Computed values

formula  functional  interface energy [J/m²]
Ag3Sb contact on AlGaAs2(001)  r²SCAN  0.65
Zr3Au on Si(001)  r²SCAN  -0.45
Hf on c-BN(110)  r²SCAN  -0.02
ZrSi on AlGaAs2(110)  r²SCAN  0.33